Computed values

When Cd3BeTe4 [I-42m] (temperature: 300, bands: hse06, carriers: electrons, doping: 19) is calculated with r2SCAN's bands fitted to HSE06's (with spin-orbit coupling), the band gap of the bands used, in HSE06 with spin-orbit coupling is 1.79 eV.

When Ge13Te10S3 [R3] (temperature: 300, bands: hse06, carriers: holes, doping: 19) is calculated with r2SCAN's bands fitted to HSE06's (with spin-orbit coupling), the band gap of the bands used, in HSE06 with spin-orbit coupling is 0.72 eV.

We ran r2SCAN's bands fitted to HSE06's (with spin-orbit coupling) on CdI2-type NiO2 and found that its band gap of the bands used, in HSE06 with spin-orbit coupling is 2.49 eV.

When MgNb4O10 [P1] is calculated with r2SCAN's bands fitted to HSE06's (with spin-orbit coupling), the band gap of the bands used, in HSE06 with spin-orbit coupling is 1.25 eV.

When SrO2 [Cmce] (temperature: 600, bands: hse06, carriers: electrons, doping: 21) is calculated with r2SCAN's bands fitted to HSE06's (with spin-orbit coupling), the band gap of the bands used, in HSE06 with spin-orbit coupling is 5.36 eV.

When GeSe2 [Fdd2] is calculated with r2SCAN's bands fitted to HSE06's (with spin-orbit coupling), the band gap of the bands used, in HSE06 with spin-orbit coupling is 2.50 eV.